{"formula": "K2Li4LaAcAs4", "sg": "#12", "xc": "GGA-PBEsol", "unit cell volume [Å³]": 591.5, "number of atoms in the cell": 24}
{"formula": "cubic Cs2TlAgCl6", "xc": "r2SCAN+rVV10", "unit cell volume (Z = 4) [Å³]": 1162, "volume per atom [Å³]": 29.04}
{"formula": "TiBBi", "sg": "#65", "xc": "r²SCAN", "unit cell volume (12 atoms) [Å³]": 227.0}
{"formula": "TaNb2Mo2W6", "sg": "#8", "xc": "r²SCAN", "unit cell volume (Z = 2) [Å³]": 359.2, "volume per atom [Å³]": 16.33}
{"formula": "BaZnH2O2At2", "sg": "#8", "xc": "GGA-PBEsol", "unit cell volume (16 atoms) [Å³]": 368.8}
{"formula": "LaCo5", "sg": "#66", "xc": "CHGNet 0.3.0 (machine-learned potential)", "unit cell volume [Å³]": 348.2, "number of formula units Z": 4}
{"formula": "ordered In0.5Ga0.5Se", "sg": "#125", "xc": "PET-OMat-S (machine-learned potential)", "unit cell volume [Å³]": 428.9, "number of atoms in the cell": 16}
{"formula": "AgAu3Cu2Sn2", "sg": "#6", "xc": "PET-MAD-S 1.6 (machine-learned potential)", "unit cell volume [Å³]": 144.7, "number of formula units Z": 1}
{"formula": "ScTiSi", "sg": "#129", "xc": "HSE", "unit cell volume [Å³]": 108.2, "number of atoms in the cell": 6}
{"formula": "MnFeSi2", "sg": "#4", "xc": "r²SCAN", "unit cell volume (Z = 2) [Å³]": 90.88}
{"formula": "Ag5ScF8", "sg": "#12", "xc": "GGA-PBEsol", "unit cell volume [Å³]": 430.0, "number of atoms in the cell": 28}
{"formula": "LaScIr4", "sg": "#216", "xc": "r²SCAN", "unit cell volume [Å³]": 430.1, "number of atoms in the cell": 24}
{"formula": "NiReS4", "sg": "#10", "xc": "GGA-PBEsol", "unit cell volume [Å³]": 89.57, "number of atoms in the cell": 6, "volume per atom [Å³]": 14.93}
{"formula": "silver antimony ditelluride (AgSbTe2)", "sg": "#123", "xc": "r2SCAN+rVV10", "unit cell volume [Å³]": 110.8, "number of formula units Z": 1}
{"formula": "YMg6Hf", "sg": "#65", "xc": "r²SCAN", "unit cell volume [Å³]": 372.5, "number of atoms in the cell": 16}
{"formula": "CePt2Si2", "sg": "#129", "xc": "r²SCAN", "unit cell volume [Å³]": 178.3, "number of atoms in the cell": 10}
{"formula": "β-beryllium diiodide", "xc": "r2SCAN+D4", "unit cell volume [Å³]": 3259, "number of formula units Z": 32, "volume per atom [Å³]": 33.95}
{"formula": "Ba3Pt8Tl", "sg": "#160", "xc": "GGA-PBEsol", "unit cell volume (hexagonal axes) [Å³]": 718.6, "number of atoms in the cell": 36}
{"formula": "potassium tetrafluoroargentate(II) (K2AgF4)", "sg": "#65", "xc": "SevenNet-0 (machine-learned potential)", "unit cell volume [Å³]": 272.0, "number of atoms in the cell": 14}
{"formula": "platinum (Pt)", "sg": "#166", "xc": "r²SCAN", "unit cell volume (hexagonal axes, 9 atoms) [Å³]": 138.3, "volume per atom [Å³]": 15.36}
{"formula": "BaSr4La", "sg": "#38", "xc": "PET-OMat-S (machine-learned potential)", "unit cell volume (12 atoms) [Å³]": 627.7}
{"formula": "Sr2Zn2SbAs3", "sg": "Imm2", "xc": "r2SCAN+rVV10", "unit cell volume [Å³]": 380.2, "number of atoms in the cell": 16}
{"formula": "Th2CoB10", "sg": "#55", "xc": "r²SCAN", "unit cell volume (Z = 2) [Å³]": 262.6, "volume per atom [Å³]": 10.10}
{"formula": "CoPt2Ni9", "sg": "#164", "xc": "MACE-MPA-0 (machine-learned potential)", "unit cell volume (Z = 1) [Å³]": 141.9, "volume per atom [Å³]": 11.83}
{"formula": "SrGaWO5", "sg": "C2/c", "xc": "r2SCAN+U", "unit cell volume (32 atoms) [Å³]": 435.2}
{"formula": "GaSiBr3", "sg": "#11", "xc": "r²SCAN", "unit cell volume (20 atoms) [Å³]": 637.4}
{"formula": "Cs5AgTe3", "sg": "P-62m", "xc": "GGA-PBEsol", "unit cell volume (Z = 1) [Å³]": 471.0}
{"formula": "In3Se2S2", "sg": "#12", "xc": "r²SCAN", "unit cell volume (Z = 2) [Å³]": 336.0}
{"formula": "Rb2Bi3", "sg": "#71", "xc": "r²SCAN", "unit cell volume [Å³]": 421.6, "number of atoms in the cell": 10, "volume per atom [Å³]": 42.16}
{"formula": "Ni2Cu3Co3", "sg": "P-6m2", "xc": "GGA-PBE", "unit cell volume (Z = 1) [Å³]": 98.15}
{"formula": "Mg3Y2Lu2Co2", "sg": "#6", "xc": "GGA-PBEsol", "unit cell volume (Z = 1) [Å³]": 200.9}
{"formula": "YFeSiH", "sg": "P4/nmm", "xc": "r²SCAN", "unit cell volume [Å³]": 112.8, "number of atoms in the cell": 8}